Q: What does rigid-ion Morse (force field) give for Ge4 Mg3 O12 Zn1 in C2?
A: The elastic Debye temperature θD is 450.5 K.

Q: What does SOGGA give for Ti2Co3Ir2Pt in C2/m?
A: The elastic Debye temperature θD is 484.5 K.

Q: What does DFT (PBEsol) give for N4 Nb2 Ti1 Zr1 in Pmmm?
A: The elastic Debye temperature θD is 703.9 K.

Task: estimate the DFT (PBEsol) result for Ga2 In2 P1 Sb3 in R3m.
Answer: elastic Debye temperature θD 239.4 K